Simulation summary

Al1 Hf1 Mg1 (No. 59)
functional: r2SCAN
unit cell volume: 1565 Å³
number of atoms in the cell: 78

In4 Pd1 Pt3 (No. 229)
functional: SevenNet-l3i5 (machine-learned potential)
unit cell volume: 293.5 Å³
number of atoms in the cell: 16
volume per atom: 18.35 Å³